{"formula": "Fe6GaGe", "sg": "P4/mmm", "xc": "r²SCAN", "remark": "elastically unstable", "elastic constant C11 [GPa]": 303, "elastic constant C12 [GPa]": 34.3, "elastic constant C13 [GPa]": 128, "elastic constant C33 [GPa]": 260, "elastic constant C44 [GPa]": 72.2, "elastic constant C66 [GPa]": -13.5}